Simulation summary

Compound	Space group	Method	Result
monoclinic Ti$_{2}$RhTe$_{4}$	No. 12	r²SCAN	unit-cell volume (Z = 2) 330.8 Å³; volume per atom 23.63 Å³
monoclinic NiCoTe$_{2}$O$_{6}$	No. 4	r2SCAN+U	unit cell volume (20 atoms) 291.4 Å³
orthorhombic Al$_{2}$ZnIrRh$_{2}$	No. 38	r²SCAN	unit cell volume 159.2 Å³; number of atoms in the cell 12
monoclinic ordered Hg$_{0.5}$Zn$_{0.5}$S	No. 8	PBEsol	volume of the unit cell (16 atoms) 352.3 Å³
rutile-type RuO$_{2}$	-	PET-MAD-S 1.6 (machine-learned potential)	cell volume (6 atoms) 62.38 Å³
tetragonal SnCd$_{7}$	No. 123	PBE	volume of the conventional unit cell 181.7 Å³; number of formula units Z 1
tetragonal InScN$_{2}$	No. 123	PBEsol	unit-cell volume 47.76 Å³; number of formula units Z 1; volume per atom 11.94 Å³
orthorhombic Pt$_{3}$Ru	No. 65	HSE06	cell volume (Z = 2) 117.1 Å³; volume per atom 14.64 Å³
La2ScTiO6	P4/mmm	MACE-MPA-0 (machine-learned potential)	unit cell volume (10 atoms) 128.7 Å³; volume per atom 12.87 Å³
orthorhombic ScGdO$_{3}$	No. 62	PBE	cell volume 256.0 Å³; number of formula units Z 4
monoclinic TcLa$_{2}$O$_{6}$	No. 14	r²SCAN	unit cell volume 266.0 Å³; number of formula units Z 2
monoclinic VNbMgO$_{2}$F$_{8}$	No. 8	BEEF-vdW	volume of the conventional unit cell 413.8 Å³; number of atoms in the cell 26
cubic Co$_{2}$TiGe	No. 221	PET-OMat-S (machine-learned potential)	unit cell volume (Z = 4) 203.5 Å³
Li6CdSe4	P-42m	HSEsol	conventional cell volume 214.4 Å³; number of atoms in the cell 11
monoclinic ordered Na$_{0.4}$K$_{0.6}$Br	No. 12	PBEsol	cell volume V (20 atoms) 626.9 Å³; volume per atom 31.35 Å³
rhombohedral ErSI	No. 166	r2SCAN+rVV10	cell volume V (hexagonal axes) 545.4 Å³; number of formula units Z 6; volume per atom 30.30 Å³
orthorhombic Sn$_{8}$AuAg	No. 21	HSE12s	cell volume V (20 atoms) 510.3 Å³
CoGeF4	Pmn21	PBEsol	unit cell volume 165.7 Å³; number of formula units Z 2; volume per atom 13.81 Å³
monoclinic Al$_{3}$GaIn$_{2}$Sb$_{6}$	No. 8	PBE	volume of the unit cell (24 atoms) 771.1 Å³; volume per atom 32.13 Å³
rhombohedral NiTi$_{3}$Te$_{6}$	No. 148	LDA	unit-cell volume (hexagonal axes, Z = 3) 677.2 Å³
rhombohedral Ga$_{3}$In$_{2}$NAs$_{4}$	No. 160	PBEsol	unit cell volume (hexagonal axes) 663.9 Å³; number of atoms in the cell 30
cubic LuB$_{12}$	No. 225	PET-OMat-S (machine-learned potential)	unit cell volume (Z = 4) 413.9 Å³
tetragonal Ga$_{3}$P$_{2}$As	No. 119	GFN1-xTB (tight binding)	volume of the conventional unit cell 275.5 Å³; number of formula units Z 2
tetragonal Pb$_{2}$CGe	No. 115	LDA	unit cell volume (4 atoms) 97.90 Å³; volume per atom 24.48 Å³